When a (100)-oriented surface of SrAu₂Al₂ (P4/nmm, No. 129) (film thickness 8.9 Å) is calculated with r2SCAN+SOC, the WF is 3.7 eV.
We ran r2SCAN+rVV10 on Na4CeAc3S8 (R-3m) and found that its heat of formation is -2.1 eV/atom.
We ran r2SCAN+U shifted to the HSE06 gap on Mn₃O₅(OH) (Cm, No. 8) and found that its n (λ = 589 nm, E at 34° to c) is 2.60, its refractive index nb at 589 nm is 2.80 and its index of refraction at 589 nm along a principal axis tilted 30° from a is 3.07.
When Sr₂Pt₂GaAl (Ibam, No. 72) is calculated with r2SCAN, the real dielectric function ε1(633 nm) is -1.6 and the dielectric loss factor ε″ at 633 nm wavelength is 10.